{"compound": "BaMg2Bi2", "space_group": "P-3m1, no. 164", "system": "holes", "method": "HSE06 with spin–orbit coupling", "Seebeck coefficient at 600 K (doping 1e+18 per cm³) [μV/K]": 435, "Seebeck coefficient at 600 K (doping 1e+19 per cm³) [μV/K]": 274, "Seebeck coefficient at 600 K (doping 1e+20 per cm³) [μV/K]": 116}